First-principles data

PBEsol predicts that Rh₃Cu₂Ag₂ (Cmcm) has a unit-cell volume of 389.3 Å³ and a number of atoms in the cell of 28.

PBE gives La₃YAl₄O₁₂ (Im3̄m) a unit-cell volume (Z = 2) of 434.9 Å³.